Simulation summary

r2SCAN gives IrAsS (Pca21) a vibrational entropy (50 K) of 3.6 J/(mol K), a vibrational entropy (100 K) of 17.1 J/(mol K), a vibrational entropy (200 K) of 48.3 J/(mol K), a vibrational entropy (298 K) of 72.6 J/(mol K), a vibrational entropy (600 K) of 121.5 J/(mol K) and a vibrational entropy (1000 K) of 159.0 J/(mol K).
r2SCAN predicts that La4SiO8 (Pnma) has a vibrational entropy (50 K) of 23 J/(mol K), a vibrational entropy (100 K) of 82 J/(mol K), a vibrational entropy (200 K) of 198 J/(mol K), a vibrational entropy (298 K) of 292 J/(mol K), a vibrational entropy (600 K) of 490 J/(mol K) and a vibrational entropy (1000 K) of 649 J/(mol K).